Crystal & Symmetry & Method & Remark & Result \\
\hline
RuCo intermetallic & Pm-3m & PW91 & another spin order may be lower & net magnetic moment 1.58 μB per formula unit \\
ScZnSn intermetallic & P63/mmc & r²SCAN & - & total magnetic moment 0.00 μB per formula unit \\